Simulation summary

Compound, Space group, Method, Result
Be1 Ni1 P1, "F-43m, cubic", r²SCAN, cell volume (Z = 4) 134.6 Å³
Mg1 S1 Se1 Zn1, "Cm, monoclinic", PET-OMAD-S (machine-learned potential), unit-cell volume 539.5 Å³; number of formula units Z 6
Mn1 O28 Ti3 V8, "R-3, rhombohedral", r²SCAN, cell volume V (hexagonal axes) 1847 Å³; number of atoms in the cell 120
W2S3Se, Cm, r2SCAN+D3(BJ), cell volume 223.6 Å³; number of atoms in the cell 12